Calculated properties

With HSE06, we obtain for Ac3BiO7 in Cmcm a volume of 17 Å³/atom. Calculations on Cu2Se3Ti in C2/m with r2SCAN yield a highest lattice vibrational frequency of 329 cm⁻¹, a highest long-wavelength LO phonon frequency ωLO of 328 cm⁻¹, an average phonon frequency of 161 cm⁻¹, a ΘD from the first moment of the phonon DOS of 310 K, a max. phononic bandgap width of 18 cm⁻¹ and a ZPE of 30.0 meV/atom. Calculations on Tb on Sr's site in Sr2ZnP2 in Cmc21 (site 4a at 0 0.03 0) with HSE06 (remark: 4f levels left out) yield a (0/+1) level relative to the valence band maximum of 1.52 eV and a donor ionization energy (0/+1) of 0.02 eV. Calculations on Rb2Re3S6 in C2/c with HSE06 yield a calculated band gap Eg of 2.2 eV.